Simulation summary

We ran DFT-HSE06 on KCuZnTe₂ [No. 119] and found that its unit cell volume is 279.0 Å³ and its number of atoms in the cell is 10.
We ran PET-OMat-S (machine-learned potential) on HgMnSSe [No. 8] (remark: doubtful) and found that its unit cell volume is 211.0 Å³ and its number of formula units Z is 2.
We ran DFT-r2SCAN on Zr₂Fe₃Ge [No. 194] and found that its unit cell volume (Z = 2) is 181.1 Å³.
We ran PET-OMAD-S (machine-learned potential) on SrRu₂P₂ [No. 139] and found that its unit cell volume (Z = 2) is 177.0 Å³.
We ran DFT-PBE on Hf₃Zr₆W₄Ni [No. 194] and found that its unit cell volume (28 atoms) is 565.9 Å³.
When ZrTaSi₄ [No. 22] is calculated with DFT-PBEsol, the unit cell volume is 363.9 Å³ and the number of atoms in the cell is 24.
When BiSb3 [R-3m] is calculated with r²SCAN+rVV10, the unit cell volume (hexagonal axes, Z = 6) is 773.0 Å³.
When VTaO₄ [No. 36] is calculated with DFT-PBEsol, the unit cell volume (24 atoms) is 273.8 Å³.
We ran DFT-PBE on Sr₂NI [No. 166] and found that its unit cell volume (hexagonal axes, Z = 3) is 330.4 Å³.
When Hg₂SnCl₄ [No. 87] is calculated with r²SCAN+rVV10, the unit cell volume is 398.0 Å³ and the number of formula units Z is 2.
When LaIr₃Ge₂ [No. 191] is calculated with AM05, the unit cell volume (Z = 1) is 104.4 Å³ and the volume per atom is 17.40 Å³.
We ran DFT-PBEsol on In3Al2Sb2As3 [R3m] and found that its unit cell volume (hexagonal axes) is 854.8 Å³ and its number of formula units Z is 3.
We ran DFT-HSE06 on Zr₂Te [No. 63] and found that its unit cell volume (Z = 4) is 264.6 Å³.
We ran DFT-PBE on PbBe₃O₄ [No. 190] and found that its unit cell volume (16 atoms) is 169.8 Å³ and its volume per atom is 10.61 Å³.
When PbAlS2F [P4/mmm] is calculated with DFT (LDA), the unit cell volume (Z = 1) is 85.02 Å³.
We ran DFT-r2SCAN on brownmillerite Sr₂In₂O₅ and found that its unit cell volume is 564.8 Å³ and its number of atoms in the cell is 36.
When MgH2P2O5 [Fdd2] is calculated with DFT-PBE, the unit cell volume (80 atoms) is 1874 Å³.
When V₄GaGe [No. 123] is calculated with DFT-r2SCAN, the unit cell volume (6 atoms) is 81.64 Å³ and the volume per atom is 13.61 Å³.
When Zn₃O₂S [No. 36] is calculated with DFT-HSE06, the unit cell volume (Z = 4) is 339.6 Å³.
We ran DFT-PBEsol on ScAl [No. 119] and found that its unit cell volume (Z = 36) is 1361 Å³ and its volume per atom is 18.90 Å³.
We ran PET-OMat-S (machine-learned potential) on Tl₂MnCl₆ [No. 225] and found that its unit cell volume (36 atoms) is 989.5 Å³ and its volume per atom is 27.49 Å³.
When Ca₃AsSb [No. 221] is calculated with r²SCAN+rVV10, the unit cell volume is 162.8 Å³ and the number of formula units Z is 1.
When Ba₃Sr₉Bi₄I₆Br₆ [No. 123] is calculated with DFT-HSE06, the unit cell volume is 1205 Å³, the number of atoms in the cell is 28 and the volume per atom is 43.02 Å³.
When In₂Al₃GaN₆ [No. 6] is calculated with PET-MAD-S 1.6+D3(BJ) (machine-learned potential), the unit cell volume (Z = 1) is 144.1 Å³.
When Pb₃Cl₄Br₂ [No. 164] is calculated with DFT (LDA), the unit cell volume (9 atoms) is 250.6 Å³.
When Al₄Te₂SeS [No. 156] is calculated with PBE+D3(BJ), the unit cell volume is 212.7 Å³ and the number of atoms in the cell is 8.
When B2 WMo [No. 221] is calculated with optB88-vdW, the unit cell volume is 31.80 Å³ and the number of formula units Z is 1.
We ran EAM (force field) on TaWMo [P3m1] and found that its unit cell volume (3 atoms) is 49.31 Å³ and its volume per atom is 16.44 Å³.
We ran PET-OMat-S (machine-learned potential) on ordered Cd₀.₂₅Zn₀.₇₅O [No. 166] and found that its unit cell volume (hexagonal axes, 24 atoms) is 264.7 Å³ and its volume per atom is 11.03 Å³.
We ran GFN1-xTB (tight binding) on SnSiGe2 [Pm] and found that its unit cell volume is 202.8 Å³ and its number of atoms in the cell is 8.
When Mg3W4Se4S4Cl6 [P1] is calculated with r²SCAN+rVV10, the unit cell volume is 453.6 Å³ and the number of formula units Z is 1.
We ran DFT-r2SCAN on Ti₄CoCu [No. 123] and found that its unit cell volume is 88.97 Å³, its number of atoms in the cell is 6 and its volume per atom is 14.83 Å³.